Ce3In2Pt3Sn (space group Amm2, #38) was studied in r²SCAN, where its magnitude of the spin contribution to the cerium magnetic moment in the presence of SOC equals 0.85 μ_B.
The (11-20) surface of wurtzite CdO (space group P63mc) (14.5 Å film) was studied in r²SCAN, where its surface formation energy equals 0.96 J m-2. Experiment gives CdO (Fm-3m) a mean surface energy of 0.5 J/m² (rough surface enthalpy from heat of dissolution of powder, heat of solution calorimetry).
M'-YTaO4 (space group P2/c) was studied in r²SCAN, where its NN Ta–O separation equals 1.87 angstrom and its NN Y–O separation equals 2.29 angstrom.
The V_Zn defect in BaCF2O3Zn (space group P6_3/m, #176) (growth conditions giving the lowest defect formation energy) was studied in r2SCAN with HSE06 band edges, where its formation energy E_f of the defect with charge +2 for a Fermi level at the top of the valence band equals 2.80 eV, its formation energy E_f of the defect with charge -1 for a Fermi level at the top of the valence band equals 4.65 eV and its formation energy E_f of the defect with charge -2 for a Fermi level at the top of the valence band equals 7.08 eV.
CePdSn (space group Pnma) was studied in r²SCAN, where its modulus of elasticity in shear equals 32.5 GPa, its elastic modulus equals 86.2 GPa, its Poisson ratio equals 0.33, its density ρ equals 8.51 g/cm^3, its inverse volume compressibility equals 81.4 GPa and its elastic anisotropy (universal index) equals 0.18.
Within HSE, the (N_O–Be_Ga) defect complex in monoclinic gallium oxide (remark: the host may rearrange around Be_Ga–N_O(+3)) is found to have a spin magnetic moment in the +3 charge state of 1 μ_B.
AlAuB4 (space group P6/mmm) was studied in GGA-PBEsol, where its atomic volume equals 9.4 Å³/atom.
Li6Ir2Ga (space group R-3m) was studied in r²SCAN, where its L* equals 82, its a* value equals -1, its CIELAB yellow-blue coordinate b* equals 2 and its chroma (C*ab) equals 3.
Within r2SCAN shifted to the HSE06 gap, Tl2Mn2TiSe4 (space group C2/m) is found to have a calculated E_onset − Eg of 0.10 eV, a direct-transition absorption onset at α = 10 × 10⁴ cm⁻¹ of 1.48 eV, an α at 589 nm (direct transitions only) of 9.3 per μm and an ideal PCE at 0.5 μm absorber thickness (direct transitions only) of 30.2 %.
ordered Na0.5Li0.5CuF4 (space group I422, #97) was studied in r²SCAN, where its splitting of the top two valence bands equals 0.02 eV.
the MoTeS/MoTe2 vdW heterojunction was studied in r2SCAN+rVV10 with HSE06 band edges (remark: this method failed a lab check: barrier for holes), where its VBO (MoTe2 relative to MoTeS) equals 1.008 eV.
Within r²SCAN, V3AuN (space group Pm-3m) is found to have a principal EFG component Vzz at the V site of -6.37 ×10²¹ V/m², a ηQ(V) of 0.04, a V NQCC (absolute value) of 8.01 MHz, a frequency of the uppermost V NQR line of 1.72 MHz, a principal EFG component Vzz at the N site of 0.10 ×10²¹ V/m² and a ηQ(N) of 0.00.
Cmcm SrSn(001) on Fm-3m PbS(110) was studied in r2SCAN+rVV10 (remark: this method failed a lab check: work of separation), where its interfacial work of separation equals 1.07 J m-2.
Within HSE, DyMgIn (space group P-62m) is found to have a thermopower S (undoped, a direction, 300 K) of -3 uV/K, a thermopower S (undoped, a direction, 600 K) of -7 uV/K, a thermopower S (undoped, a direction, 900 K) of -13 uV/K, a c-axis Seebeck coefficient αc (undoped, T = 300 K) of -16 uV/K, a c-axis Seebeck coefficient αc (undoped, T = 600 K) of -31 uV/K and a c-axis Seebeck coefficient αc (undoped, T = 900 K) of -37 uV/K.
Within PET-OMat-S (machine-learned potential), Cu substituting for Pt in MnPt2Ag (space group P2/m) (1 in 16) is found to have a substitution energy of 0.51 eV.
Ag6Sn (space group R-3m, #166) was studied in r²SCAN, where its interband imaginary permittivity ε″ at 0.5 eV equals 37, its interband imaginary permittivity ε″ at 0.75 eV equals 46, its interband imaginary permittivity ε″ at 1 eV equals 26, its interband imaginary permittivity ε″ at 1.25 eV equals 13, its interband imaginary permittivity ε″ at 1.5 eV equals 15 and its interband imaginary permittivity ε″ at 2 eV equals 11.
NbMoGaC (space group P63mc) was studied in r²SCAN, where its calculated E_gap equals 0.00 eV.
Co2Ga2Sn (space group P-3m1, #164) was studied in PET-OMat-S (machine-learned potential), where its E_form equals -0.15 eV atom⁻¹.
RbEuSiS4 (space group P212121) was studied in r2SCAN+rVV10, where its bulk modulus equals 24 GPa.
Si on Al's site in LiAlTe2 (space group I-42d) was studied in DD-RSH-CAM, where its ε(+/0) − Ev equals 2.24 eV, its Ec − ε(+/0) equals 1.30 eV, its ε(0/-) − Ev equals 2.44 eV and its Ec − ε(0/-) equals 1.10 eV.
F2LuS2Sc (space group Imma, #74) was studied in HSE, where its calculated E_gap equals 1.86 eV.
Within HSE, C4HfSiTi2 (space group P3m1, #156) is found to have an effective mass of electrons of 0.65 m₀.
Within N12, C2Se2SnTi3 (space group P3m1, #156) is found to have a D(E) averaged from about 0.2 eV below to about 0.2 eV above EF of 0.420 states/eV per atom.
ordered ZrRu2Sn0.5Ge0.5 (space group R-3m, #166) was studied in r²SCAN, where its density ρ equals 10.13 g/cm^3, its E_hull (compound itself excluded from the hull) equals 11 meV atom⁻¹ and its cohesive energy of the solid equals 6.11 eV atom⁻¹.